First-principles data

compound & symmetry & case & method & remark & result \\
\hline
CsAmSe2 & P63/mmc & - & HSE06 & - & computed band gap 1.06 eV \\
IrLa$_6$P$_2$Se$_3$ & C2/m & - & r²SCAN+rVV10 & - & unscreened plasma energy of free electrons 2.07 eV; least unscreened plasma energy over polarisations 1.42 eV; lowest plasmon 11.83 eV; sunlight absorbed by an opaque piece 65 %; daylight through a 10 nm film 57 %; width of hyperbolic range 0.00 eV \\
Sc$_2$GeS & R$\bar{3}$m & - & r2SCAN & - & volume 19.5 Å³ per atom \\
RhSbS$_3$ & P2$_1$/m & - & HSE06 & - & computed least direct gap 1.08 eV; computed band gap with spin-orbit coupling 0.64 eV; computed least direct gap with spin-orbit coupling 1.07 eV \\
Gd$_{0.875}$Lu$_{0.125}$TaO$_4$ & P2/c & randomly mixed alloy & r2SCAN & - & mean nearest neighbour distances (Lu–O) 2.36 Å; mean nearest neighbour distances (Gd–O) 2.40 Å \\
AsS$_5$F & P1 & - & HSE06 & - & computed least direct gap 2.20 eV; computed band gap with spin-orbit coupling 1.89 eV \\
F$\bar{4}$3m ZnS(110) covered by Fm$\bar{3}$m TiN(100) & - & - & r²SCAN+rVV10 & this method failed a lab check: work of separation & work of separation 0.62 J/m² \\
ScCs$_3$As$_2$ & Ibam & - & r²SCAN+rVV10 & - & distance to the next valence band 0.29 eV \\